First-principles data

According to PET-MAD-S 1.6 (machine-learned potential), normal spinel MgIn2S4 has a volume of the unit cell (Z = 8) of 1258 Å³.
According to r²SCAN+rVV10, GdSbSe (P4/nmm) has a volume of the conventional unit cell of 152.9 Å³ and a number of atoms in the cell of 6.